Calculated properties

Formula; Space group; Functional; Result
zinc blende aluminium phosphide; F-43m, no. 216; GFN1-xTB (tight binding); volume of the conventional unit cell (Z = 4) 172.0 Å³
PbHgSe2; Pnma, no. 62; PET-OMAD-S (machine-learned potential); "volume of the conventional unit cell 432.1 Å³; number of atoms in the cell 16"